formula	symmetry	theory	result
LaAsP	P2₁/c	r²SCAN	E above hull 29 meV/atom; energy of cohesion 4.63 eV/atom; density 5.59 g/cm³
NbI₃BrCl	P1̄	r²SCAN+rVV10	E above hull 7 meV/atom; energy of cohesion 3.15 eV/atom; density 4.69 g/cm³; formation energy with SOC -0.821 eV/atom
PdSrO₃	P6₃mc	r²SCAN	E above hull 33 meV/atom; energy of cohesion 4.48 eV/atom; density 5.77 g/cm³
Cs2TlIF2	P4/mmm	r²SCAN+rVV10	E above hull 44 meV/atom; energy of cohesion 3.35 eV/atom; density 5.38 g/cm³; formation energy with SOC -2.129 eV/atom